CeMgS3 (No. 11); r²SCAN; Mg-site V_zz: -0.71 ×10²¹ V/m²; η_Q(Mg): 0.23; Mg quadrupolar coupling constant C_Q (absolute value): 3.40 MHz; position of the highest-frequency peak in the magnesium NQR spectrum: 1.01 MHz